Computed values

[PBEsol] Ni₂AgZn [P4/mmm]: unit cell volume = 49.77 Å³, number of formula units Z = 1
[PET-MAD-S 1.6+D3(BJ) (machine-learned potential)] GeSSe [P3m1]: unit-cell volume (3 atoms) = 63.40 Å³
[GFN1-xTB (tight binding)] Pb6MgSe7 [R-3m]: volume of the conventional unit cell (hexagonal axes, 42 atoms) = 1057 Å³
[PBEsol] tetragonal dimolybdenum boride [I4/mcm]: cell volume (12 atoms) = 143.6 Å³
[LDA] SiGe [P3m1]: unit-cell volume = 209.2 Å³, number of formula units Z = 5
[LDA] davemaoite (calcium metasilicate) [Pm3̄m]: conventional cell volume (Z = 1) = 44.30 Å³, volume per atom = 8.859 Å³
[PBEsol] K₅H₄Br [R3̄m]: unit cell volume (hexagonal axes, 30 atoms) = 742.5 Å³, volume per atom = 24.75 Å³
[PBE] PbGeSi₁₀ [Cm]: unit cell volume = 530.0 Å³, number of atoms in the cell = 24